DyZn5 (P6/mmm), (0001) surface, ending in 3 Zn over DyZn2 by r2SCAN meta-GGA → work function 4.80 eV
Ge3B7As3N7 (P3, no. 143), neutral missing nitrogen atom by r2SCAN meta-GGA → change of the net moment by a vacancy 0.00 μB
CaAu4In (Cmcm, no. 63) by r2SCAN meta-GGA → interband ε2 (0.5 eV) 103, interband ε2 (0.75 eV) 50, interband ε2 (1 eV) 34, interband ε2 (1.25 eV) 31, interband ε2 (1.5 eV) 26, interband ε2 (2 eV) 14
Ba2TbInS5 (Cmc21) by r2SCAN+rVV10 shifted to the HSE06 gap → refractive index at 589 nm (along a) 2.47, refractive index at 589 nm (along b) 2.41, refractive index at 589 nm (along c) 2.45
Mg6CoSn2 (P-62m, no. 189) by r2SCAN meta-GGA → states at Fermi level with spin-orbit coupling 0.46 per eV per atom
amorphous Hf76La19Si5 oxide by r2SCAN+rVV10 (remark: a learned potential made the glass) → density 8.63 g/cm³
Y3SbO7 (Cmcm, no. 63) by r2SCAN meta-GGA → distance to the next valence band 0.13 eV
ordered BaPt2Sn0.5Ge1.5 (P-4m2, no. 115) by r2SCAN meta-GGA → calculated band gap with spin-orbit coupling 0.00 eV
TiSi2O6 (C2, no. 5) by PBEsol+DMFT → largest lasting moment of a d shell in the paramagnet 0.000 μB, largest instantaneous moment of a d shell 1.193 μB
Ni2MnGe (Cmcm, no. 63) by r2SCAN meta-GGA → energy of formation -0.27 eV/atom
In4Ga3P7 (Cm) by HSE06 hybrid DFT → calculated widest gap near the Fermi level 1.464 eV, calculated gap between filled and empty levels 1.464 eV
C16H17NO3 (P-1) by r2SCAN+rVV10 → field gradient Vzz (N) -7.05 ×10²¹ V/m², field gradient's asymmetry (N) 0.27, quadrupole coupling size (N) 3.48 MHz, highest NQR line (N) 2.85 MHz
RbSbS3 (P21, no. 4) by r2SCAN+rVV10 → shear modulus 11 GPa, Young's modulus 27 GPa
K3Mo4O12 (R-3, no. 148) by r2SCAN+U → calculated least direct gap 2.81 eV
Fe2AlB2 MAB phase (010) surface, Fe termination above B and, on the other side, Al termination above Fe by r2SCAN meta-GGA → mean surface energy 2.35 J/m², mean tensile surface stress averaged over directions 1.8 N/m
C14H11N2O11Tb (P-1, no. 2) by r2SCAN+rVV10 → elastic constant (C24) -7.3 GPa, elastic constant (C25) 2.0 GPa, elastic constant (C26) -3.2 GPa, elastic constant (C34) -4.8 GPa, elastic constant (C35) -0.5 GPa, elastic constant (C36) -3.2 GPa